DFT results

- ordered CdS0.25Te0.75 (Amm2, No. 38): PET-OMAD-S (machine-learned potential) unit cell volume 506.9 Å³, number of atoms in the cell 16
- Cs5GeP3 (P-62m): r2SCAN volume of the unit cell 401.0 Å³, number of atoms in the cell 9, volume per atom 44.56 Å³